Computed values

V2RhPt (No. 123); PBEsol+DMFT; highest long-lived on-site d-electron moment in the paramagnetic (PM) phase: 0.338 μB; largest unscreened (instantaneous) d-shell local moment: 1.926 μB; quasiparticle mass enhancement 1/Z: 1.353
RbKPdCl4 (No. 47); PBEsol+DMFT; highest long-lived on-site d-electron moment in the paramagnetic (PM) phase: 0.000 μB; largest unscreened (instantaneous) d-shell local moment: 0.806 μB
CoZnSb (No. 216), P substitutional on Sb (PSb), 1-in-8 replacement; PBEsol+DMFT; highest long-lived on-site d-electron moment in the paramagnetic (PM) phase: 0.226 μB; largest unscreened (instantaneous) d-shell local moment: 1.347 μB
FeMn2S4 (No. 8), Zn substitutional on Mn (ZnMn) (6-fold site), 1-in-8 replacement; PBEsol+DMFT; highest long-lived on-site d-electron moment in the paramagnetic (PM) phase: 3.893 μB; largest unscreened (instantaneous) d-shell local moment: 4.019 μB
Hf2CoN (No. 63), -2.4% [010] uniaxial strain, lateral dimensions fixed; PBEsol+DMFT; highest long-lived on-site d-electron moment in the paramagnetic (PM) phase: 0.287 μB; largest unscreened (instantaneous) d-shell local moment: 1.443 μB; quasiparticle mass enhancement 1/Z: 1.324
HfNi4S4 (I-42m), +1% biaxial strain in the (110) plane; PBEsol+DMFT; highest long-lived on-site d-electron moment in the paramagnetic (PM) phase: 0.562 μB; largest unscreened (instantaneous) d-shell local moment: 1.056 μB; quasiparticle mass enhancement 1/Z: 3.126
BeCuSeTe (Cc); PBEsol+DMFT; highest long-lived on-site d-electron moment in the paramagnetic (PM) phase: 0.018 μB; largest unscreened (instantaneous) d-shell local moment: 0.367 μB; quasiparticle mass enhancement 1/Z: 1.004
Mn2Ir, (010) slab, approximately 7 Å thick, with Pt on the outermost Ir sites; PBEsol+DMFT; highest long-lived on-site d-electron moment in the paramagnetic (PM) phase: 3.895 μB; largest unscreened (instantaneous) d-shell local moment: 3.998 μB